1. intermetallic CeCoAl in C2/m, (100) slab, Al termination above Ce: DFT-r2SCAN outer atoms move out from slab middle (Al) -0.07 Å